Calculated properties

Q: What does MACE-MPA-0 (machine-learned potential) give for HfScAg8 (P4/m)?
A: The elastic constant C44 is 46.75 GPa, the Poisson's ratio (Hill average) is 0.354, the longitudinal speed of sound in a polycrystal is 3.732 km/s, the transverse speed of sound in a polycrystal is 1.774 km/s and the elastic Debye temperature is 225.7 K.

Q: What does r2SCAN give for MgMnSi (P4/nmm) (remark: doubtful)?
A: The elastic constant C44 is 52.89 GPa, the Poisson's ratio (Hill average) is 0.188, the longitudinal speed of sound in a polycrystal is 6.372 km/s, the transverse speed of sound in a polycrystal is 3.948 km/s and the elastic Debye temperature is 516.4 K.

Q: What does MACE-MPA-0 (machine-learned potential) give for PtCo2V3 (#123) (on the lattice of V3Rh2Pt)?
A: The elastic constant C44 is 75.80 GPa, the Poisson's ratio (Hill average) is 0.287, the longitudinal speed of sound in a polycrystal is 4.962 km/s, the transverse speed of sound in a polycrystal is 2.711 km/s and the elastic Debye temperature is 374.3 K.

Q: What does SOGGA11 give for CsCl-type BiTh?
A: The elastic constant C44 is 39.56 GPa, the Poisson's ratio (Hill average) is 0.362, the longitudinal speed of sound in a polycrystal is 2.993 km/s, the transverse speed of sound in a polycrystal is 1.391 km/s and the elastic Debye temperature is 152.4 K.

Q: What does PET-OMat-S (machine-learned potential) give for Zr6SnBi2 (P-62m)?
A: The elastic constant C44 is 44.78 GPa, the Poisson's ratio (Hill average) is 0.341, the longitudinal speed of sound in a polycrystal is 4.172 km/s, the transverse speed of sound in a polycrystal is 2.050 km/s and the elastic Debye temperature is 238.1 K.

Task: estimate the PBEsol result for In4AlSb5 (I-4).
Answer: elastic constant C44 28.67 GPa, Poisson's ratio (Hill average) 0.287, Vickers hardness (empirical estimate) 3.324 GPa, longitudinal speed of sound in a polycrystal 3.682 km/s, transverse speed of sound in a polycrystal 2.011 km/s and elastic Debye temperature 207.3 K

Q: What does PET-OMat-S (machine-learned potential) give for ordered Hg0.4Mg0.6S (#160)?
A: The elastic constant C44 is 16.40 GPa, the Poisson's ratio (Hill average) is 0.347, the longitudinal speed of sound in a polycrystal is 4.241 km/s, the transverse speed of sound in a polycrystal is 2.054 km/s and the elastic Debye temperature is 236.4 K.

Task: estimate the MACE-MPA-0 (machine-learned potential) result for Ru4WTi5 (#123).
Answer: elastic constant C44 80.08 GPa, Poisson's ratio (Hill average) 0.304, longitudinal speed of sound in a polycrystal 6.074 km/s, transverse speed of sound in a polycrystal 3.220 km/s and elastic Debye temperature 435.9 K

Task: estimate the MACE-MPA-0+D3(BJ) (machine-learned potential) result for NaLi2Rh3Se6 (R-3).
Answer: elastic constant C44 25.31 GPa, Poisson's ratio (Hill average) 0.305, longitudinal speed of sound in a polycrystal 3.838 km/s, transverse speed of sound in a polycrystal 2.031 km/s and elastic Debye temperature 255.7 K

Task: estimate the PBEsol result for Rb2PbZnF6 (Fm-3m).
Answer: elastic constant C44 11.54 GPa, Poisson's ratio (Hill average) 0.357, longitudinal speed of sound in a polycrystal 4.002 km/s, transverse speed of sound in a polycrystal 1.888 km/s and elastic Debye temperature 244.3 K